* C20H28N6O6S2 [P-1, no. 2]: r²SCAN+rVV10 energy offset between the first and second valence bands 0.29 eV
* potassium dichloroargentate [Cmcm, no. 63]: r²SCAN+rVV10 energy offset between the first and second valence bands 0.13 eV
* GaAtBr [P1]: r²SCAN+rVV10 energy offset between the first and second valence bands 0.18 eV
* LN [Pnma, no. 62]: DFT (r2SCAN) energy offset between the first and second valence bands 0.00 eV
* Rb3SrMg2F9 (rubidium strontium magnesium fluoride) [P-3m1, no. 164]: DFT (r2SCAN) energy offset between the first and second valence bands 0.00 eV
* monoclinic lithium metaborate: DFT (r2SCAN) energy offset between the first and second valence bands 0.00 eV
* C11H11ClO3 [P21, no. 4]: r²SCAN+rVV10 energy offset between the first and second valence bands 0.00 eV
* Sr3BiI3 (strontium bismuth iodide) [Pm-3m, no. 221]: r²SCAN+rVV10 energy offset between the first and second valence bands 0.00 eV
* Na2In2SeS3 [C2]: r²SCAN+rVV10 energy offset between the first and second valence bands 0.36 eV
* germanium(IV) nitride [I-43d, no. 220]: DFT (r2SCAN) energy offset between the first and second valence bands 0.00 eV
* yttrium fluoroselenide [P-6m2, no. 187]: DFT (r2SCAN) energy offset between the first and second valence bands 0.00 eV
* RbPaWO6 (rubidium protactinium tungsten oxide) [Imma, no. 74]: DFT (r2SCAN) energy offset between the first and second valence bands 0.06 eV